We ran r2SCAN+rVV10 on the magnesium plutonium iodide MgPu2I6 (space group C2/m, no. 12) and found that its hole mass within layers is 10 m_e, its hole density of states mass is 6.1 m_e, its effective density of valence states at 300 K is 3.8e+20 per cm³, its distance to the next valence band of its spin is 0.03 eV and its distance to the valence top of the other spin is 2.49 eV.
We ran r2SCAN+U+rVV10 on V3SBr6Cl (space group Cm, no. 8) and found that its hole mass within layers is 7.5 m_e, its hole density of states mass is 5.5 m_e, its effective density of valence states at 300 K is 3.2e+20 per cm³, its distance to the next valence band of its spin is 0.00 eV and its distance to the valence top of the other spin is 0.58 eV.